Computed values

ordered AlAs$_{0.75}$Sb$_{0.25}$ (space group Pm) / HSE06 / volume 24.4 Å³ per atom
tin tantalum oxide (Sn$_{2}$Ta$_{2}$O$_{9}$) (space group P2/m) / r²SCAN / density 6.90 g/cm³ / energy above competing phases 62 meV/atom / cohesive energy 6.16 eV/atom
Cu$_{2}$CdSiSe$_{3}$S (space group Cm), F incorporated on the S sublattice ($\mathrm{F_{S}}$), at the allowed chemical potentials that minimize its formation energy / r2SCAN with HSE06 band edges / formation energy with Fermi level at valence band top (charge +1) 0.68 eV / formation energy with Fermi level at valence band top (charge -1) 3.72 eV
barium strontium aluminum germanide (BaSrAl$_{2}$Ge$_{2}$) (space group P$\bar{3}$m1) / r²SCAN / mean Bader charge (Ba) 1.12 e / mean Bader charge (Sr) 1.35 e / mean Bader charge (Al) 1.07 e / mean Bader charge (Ge) -2.30 e
potassium yttrium copper sulfide (KY$_{2}$CuS$_{4}$) (space group Cmcm), (0 0 1)-oriented surface, S termination above Y, from the bulk band edges / r²SCAN / surface ionization energy 5.11 eV
Hf$_{6}$InSn intermetallic (space group P4/mmm) / r²SCAN / mean Bader basin volume (Hf) 19.6 Å³ / mean Bader basin volume (In) 26.4 Å³ / mean Bader basin volume (Sn) 28.1 Å³
KSi2P3 (space group C2/c), C on P's site, site 8f at 0.15 0.32 0.82, in the growth that favours it most / r2SCAN with HSE06 band edges (remark: further charges may be stable) / formation energy with Fermi level in mid gap 1.70 eV
HfPdPt6 (space group P4/mmm) / r²SCAN / electrons per atom (filled shells, Hf 5d) 2.9 / band centre from the Fermi level (filled shells, Hf 5d) -3.78 eV / electrons per atom (filled shells, Pd 4d) 9.3 / band centre from the Fermi level (filled shells, Pd 4d) -2.49 eV / electrons per atom (filled shells, Pt 5d) 8.9 / band centre from the Fermi level (filled shells, Pt 5d) -3.41 eV
TiSi2-type RuAl$_{2}$(111) grown on tetragonal HgCdTe$_{2}$(100) [zincblende (110)] / r2SCAN+rVV10 / work of separation 1.38 J/m² / shortest distance across 2.49 Å / interface dipole -0.15 eV
Tc$_{9}$Ni intermetallic (space group P2$_{1}$/m) / r²SCAN / net moment 0.00 μB per atom
Y$_{3}$Au$_{3}$Bi$_{4}$ intermetallic (space group I$\bar{4}$3d), O incorporated on the Bi sublattice ($\mathrm{O_{Bi}}$) / r2SCAN+rVV10 with HSE06 band edges (remark: further charges may be stable) / transition level above valence band (+1/-1) 0.24 eV / transition level below conduction band (+1/-1) 0.50 eV / transition level above valence band (-1/-2) 0.57 eV / transition level below conduction band (-1/-2) 0.18 eV / transition level above valence band (-2/-3) 0.65 eV / transition level below conduction band (-2/-3) 0.09 eV
BaAg$_{2}$GaSn intermetallic (space group Imm2) / r²SCAN / bulk modulus 53 GPa
silver chromium vanadium sulfide (Ag$_{2}$Cr$_{2}$VS$_{6}$) (space group C2/m) / r2SCAN shifted to the HSE06 gap / refractive index at 589 nm (at 17° from a) 2.97 / refractive index at 589 nm (at 14° from c) 3.16 / refractive index at 589 nm (along b) 3.17
potassium chromium plutonium sulfide (K$_{4}$CrPu$_{3}$S$_{8}$) (space group R$\bar{3}$m) / r2SCAN+rVV10 / site moments (Cr) 3.10 μB / site moments (Pu) 4.69 μB
alpha-MoTe$_{2}$, calculated at 600 K / r2SCAN+rVV10 / median free path (heat carriers) 47 nm / median speed (heat carriers) 2.2 km/s / median lifetime (heat carriers) 17 ps
magnesium lead sulfide (Mg$_{3}$Pb$_{4}$S$_{7}$) (space group R$\bar{3}$m), uniaxial strain ∥ [0001]: +0.75% / PBEsol / lowest optical phonon at the zone centre (negative if imaginary) 31.75 cm⁻¹
ordered Hf$_{0.875}$Zr$_{0.125}$O$_{2}$(0 0 1) surface (space group I$\bar{4}$m2), 4 O termination above Hf$_{3}$Zr, from the bulk band edges / r²SCAN / surface ionization energy 8.30 eV
HgCdTeSe (space group R3m), (0001) surface, ending in half a plane of Hg over Se / r2SCAN+rVV10 / work function 5.24 eV
cesium holmium zinc selenide (CsHoZnSe$_{3}$) (space group Cmcm) / r2SCAN and r2SCAN+rVV10 / static permittivity 10.4
titanium rhenium carbide (Ti$_{2}$ReC$_{3}$) (space group P6$_{3}$/mmc) / r²SCAN / energy of formation -0.58 eV per atom
titanium rhodium zinc germanide (TiRh$_{4}$Zn$_{2}$Ge) (space group P4/mmm) / r²SCAN / states at the Fermi level 0.26 per eV per atom
Mg$_{2}$Cd$_{3}$Se$_{2}$Te$_{3}$ (space group I$\bar{4}$m2) / PET-OMat-S+D3(BJ) (machine-learned potential) / shear modulus (Hill average) 11.94 GPa / Young's modulus (Hill average) 32.71 GPa / elastic constant C11 62.71 GPa / elastic constant C12 25.83 GPa / elastic constant C13 37.09 GPa / elastic constant C33 51.72 GPa
fcc Cu(110) grown on cubic Lu$_{2}$O$_{3}$(110) / r2SCAN+rVV10 / shortest distance across 1.92 Å / interface dipole 2.10 eV
EuRh$_{2}$Ga$_{8}$ intermetallic (space group Pbam) / r²SCAN / net moment 0.00 μB per atom